DFT results

[r²SCAN] Pd2ScSi [#63]: elastic constant (C44) = 53.6 GPa, elastic constant (C55) = 85.5 GPa, elastic constant (C66) = 81.5 GPa
[r²SCAN] Ni8BaP4 [#87]: elastic constant (C11) = 251 GPa, elastic constant (C12) = 110 GPa, elastic constant (C13) = 112 GPa, elastic constant (C33) = 222 GPa, elastic constant (C44) = 78.4 GPa, elastic constant (C66) = 59.1 GPa
[r²SCAN] Rh3La4Ge [#25]: elastic constant (C44) = 35.3 GPa, elastic constant (C55) = 13.1 GPa, elastic constant (C66) = 16.6 GPa
[r²SCAN] fluorite-type ErH2: elastic constant (C11) = 150 GPa, elastic constant (C12) = 64.6 GPa, elastic constant (C44) = 81.6 GPa
[r²SCAN] AuPd2V [#123]: elastic constant (C11) = 265 GPa, elastic constant (C12) = 97.6 GPa, elastic constant (C13) = 133 GPa, elastic constant (C33) = 217 GPa, elastic constant (C44) = 66.5 GPa, elastic constant (C66) = 27.4 GPa
[r²SCAN] Ca4SiSb [#123]: elastic constant (C11) = 69.9 GPa, elastic constant (C12) = 30.1 GPa, elastic constant (C13) = 16.3 GPa, elastic constant (C33) = 82.5 GPa, elastic constant (C44) = 19.7 GPa, elastic constant (C66) = 33.8 GPa
[r²SCAN] SnV4C2S [#187]: elastic constant (C11) = 293 GPa, elastic constant (C12) = 96.4 GPa, elastic constant (C13) = 95.9 GPa, elastic constant (C33) = 304 GPa, elastic constant (C44) = 83.0 GPa
[r²SCAN] Zn5RuTi6 [#65]: elastic constant (C44) = 104 GPa, elastic constant (C55) = 101 GPa, elastic constant (C66) = 31.7 GPa
[r²SCAN] CeBaO3 [#74]: elastic constant (C11) = 183 GPa, elastic constant (C12) = 68.1 GPa, elastic constant (C13) = 89.8 GPa, elastic constant (C22) = 189 GPa, elastic constant (C23) = 88.1 GPa, elastic constant (C33) = 222 GPa
[r2SCAN+U] MnSb3P6O24 [#1]: elastic constant (C44) = 55.5 GPa, elastic constant (C55) = 34.9 GPa, elastic constant (C66) = 42.9 GPa, elastic constant (C14) = 13.4 GPa, elastic constant (C15) = 3.7 GPa, elastic constant (C16) = 9.6 GPa
[r²SCAN] ordered Cd0.5Zn0.5Se0.5S0.5 [#156]: elastic constant (C11) = 84.7 GPa, elastic constant (C12) = 45.0 GPa, elastic constant (C13) = 41.1 GPa, elastic constant (C33) = 120 GPa, elastic constant (C44) = 18.3 GPa, elastic constant (C14) = -0.5 GPa
[r²SCAN] AlAgP2O7 [#14]: elastic constant (C44) = 74.4 GPa, elastic constant (C55) = 48.7 GPa, elastic constant (C66) = 60.1 GPa, elastic constant (C15) = -6.4 GPa, elastic constant (C25) = -16.0 GPa, elastic constant (C35) = 5.8 GPa
[r²SCAN] Sn3AgLa3 [#12]: elastic constant (C46) = 1.4 GPa
[r²SCAN] CuCaSbSe3 [#11]: elastic constant (C46) = -0.2 GPa
[r2SCAN+rVV10] ordered Mg0.25Hg0.5Cd0.25Se [#121]: elastic constant (C11) = 63.4 GPa, elastic constant (C12) = 48.0 GPa, elastic constant (C13) = 47.2 GPa, elastic constant (C33) = 61.0 GPa, elastic constant (C44) = 20.6 GPa, elastic constant (C66) = 21.3 GPa
[r²SCAN] PtRu6Ta5 [#71]: elastic constant (C44) = 111 GPa, elastic constant (C55) = 130 GPa, elastic constant (C66) = 99.9 GPa